Simulation summary

Ti8InBi2 in C2/m / DFT-r2SCAN / mean Bader basin volume (Ti) 15.5 Å³ / mean Bader basin volume (In) 26.0 Å³ / mean Bader basin volume (Bi) 29.9 Å³
V₄GeSiN₂ in P-6m2 / DFT-r2SCAN / mean Bader basin volume (V) 9.1 Å³ / mean Bader basin volume (Ge) 18.6 Å³ / mean Bader basin volume (Si) 17.8 Å³ / mean Bader basin volume (N) 9.9 Å³
m = 4 monophosphate tungsten bronze W₂O₄(PO₄) / r2SCAN+U / mean Bader basin volume (W) 9.0 Å³ / mean Bader basin volume (P) 2.7 Å³ / mean Bader basin volume (O) 15.4 Å³
TiVMnFe in P4mm / DFT-r2SCAN / mean Bader basin volume (Ti) 10.4 Å³ / mean Bader basin volume (V) 11.2 Å³ / mean Bader basin volume (Mn) 15.8 Å³ / mean Bader basin volume (Fe) 15.9 Å³
RaSn(BO₃)₂ in R-3 / DFT-r2SCAN / mean Bader basin volume (Ra) 28.0 Å³ / mean Bader basin volume (Sn) 9.6 Å³ / mean Bader basin volume (B) 1.7 Å³ / mean Bader basin volume (O) 15.5 Å³
Mn₂NiZn in P4mm / DFT-r2SCAN / mean Bader basin volume (Mn) 12.6 Å³ / mean Bader basin volume (Ni) 13.5 Å³ / mean Bader basin volume (Zn) 13.3 Å³
AgAlP₂S₆ in Fdd2 / DFT-r2SCAN / mean Bader basin volume (Ag) 20.4 Å³ / mean Bader basin volume (Al) 4.8 Å³ / mean Bader basin volume (P) 10.7 Å³ / mean Bader basin volume (S) 29.2 Å³
Li₂HPO₃·H₂O in P2₁/c / r2SCAN+rVV10 / mean Bader basin volume (Li) 3.0 Å³ / mean Bader basin volume (H) 4.5 Å³ / mean Bader basin volume (P) 3.6 Å³ / mean Bader basin volume (O) 17.4 Å³
Rb₂BaPbSb₂ in Pmc2₁ / r2SCAN+rVV10 / mean Bader basin volume (Rb) 31.8 Å³ / mean Bader basin volume (Ba) 31.4 Å³ / mean Bader basin volume (Pb) 38.0 Å³ / mean Bader basin volume (Sb) 54.1 Å³
AlSeBr7 in Pc / r2SCAN+rVV10 / mean Bader basin volume (Al) 5.3 Å³ / mean Bader basin volume (Se) 18.2 Å³ / mean Bader basin volume (Br) 38.1 Å³
ScZr₇ in Fm-3m / DFT-r2SCAN / mean Bader basin volume (Sc) 13.8 Å³ / mean Bader basin volume (Zr) 24.8 Å³
Ba₄U₃O₁₀ in C2 / r2SCAN+U / mean Bader basin volume (Ba) 25.9 Å³ / mean Bader basin volume (U) 16.5 Å³ / mean Bader basin volume (O) 16.0 Å³
BiMnO(AsO₄) in P-1 / r2SCAN+U / mean Bader basin volume (Bi) 20.0 Å³ / mean Bader basin volume (Mn) 10.3 Å³ / mean Bader basin volume (As) 7.9 Å³ / mean Bader basin volume (O) 14.6 Å³
Ba₂As₂S₅ in Pca2₁ / r2SCAN+rVV10 / mean Bader basin volume (Ba) 26.5 Å³ / mean Bader basin volume (As) 18.1 Å³ / mean Bader basin volume (S) 29.8 Å³
RbMg₄Bi₂As in P4/mmm / r2SCAN+rVV10 / mean Bader basin volume (Rb) 30.8 Å³ / mean Bader basin volume (Mg) 7.9 Å³ / mean Bader basin volume (Bi) 62.3 Å³ / mean Bader basin volume (As) 48.9 Å³
Sn₃Se₃S in P2₁/m / r2SCAN+rVV10 / mean Bader basin volume (Sn) 22.0 Å³ / mean Bader basin volume (Se) 30.5 Å³ / mean Bader basin volume (S) 25.8 Å³
Na₂CdUSe₄ in P2/m / r2SCAN+rVV10 / mean Bader basin volume (Na) 9.5 Å³ / mean Bader basin volume (Cd) 18.1 Å³ / mean Bader basin volume (U) 20.6 Å³ / mean Bader basin volume (Se) 35.4 Å³
AgAuNb₂Se₄ in P-3m1 / DFT-r2SCAN / mean Bader basin volume (Ag) 24.9 Å³ / mean Bader basin volume (Au) 25.9 Å³ / mean Bader basin volume (Nb) 14.4 Å³ / mean Bader basin volume (Se) 23.3 Å³
HfZr₂Ni₄Bi₂Sb₂ in I-42m / DFT-r2SCAN / mean Bader basin volume (Hf) 14.9 Å³ / mean Bader basin volume (Zr) 14.9 Å³ / mean Bader basin volume (Ni) 16.7 Å³ / mean Bader basin volume (Bi) 28.5 Å³ / mean Bader basin volume (Sb) 29.2 Å³
CaPdSb in Pnma / DFT-r2SCAN / mean Bader basin volume (Ca) 14.0 Å³ / mean Bader basin volume (Pd) 24.2 Å³ / mean Bader basin volume (Sb) 29.8 Å³
ZnMnTeSe in R3m / r2SCAN+rVV10 / mean Bader basin volume (Zn) 15.9 Å³ / mean Bader basin volume (Mn) 16.0 Å³ / mean Bader basin volume (Te) 39.6 Å³ / mean Bader basin volume (Se) 34.3 Å³
C18H16O3 in P21 / r2SCAN+rVV10 / mean Bader basin volume (C) 10.3 Å³ / mean Bader basin volume (H) 6.0 Å³ / mean Bader basin volume (O) 15.6 Å³
Rb₃Cu₂Cl₇ in Ccce / r2SCAN+U+rVV10 / mean Bader basin volume (Rb) 27.1 Å³ / mean Bader basin volume (Cu) 10.8 Å³ / mean Bader basin volume (Cl) 29.1 Å³
hexagonal BaBr₂ / r2SCAN+rVV10 / mean Bader basin volume (Ba) 26.9 Å³ / mean Bader basin volume (Br) 36.6 Å³